Calculated properties

Formula & Space group & Case & Method & Remark & Result \\
\hline
mitrofanovite Pt3Te4 & - & at 300 K & r2SCAN+rVV10 & - & median speed (heat carriers along the best direction) 1.4 km/s; median lifetime (heat carriers along the best direction) 24 ps \\
Al5P4Sb & Cm & neutral P vacancy (site 3 of 4), 50-atom cell, from the pure elements & mBEEF & doubtful: it includes the strain energy of another functional's geometry & defect formation energy 4.67 eV \\